PBE+U predicts that V2Mo4TlO17 (space group P-3m1) (remark: another spin order may be lower) has a total magnetic moment of 1.01 μB/formula unit.
r2SCAN+rVV10 gives Be2PI (space group Pmmn) a magnetic moment of 0.00 μB/formula unit.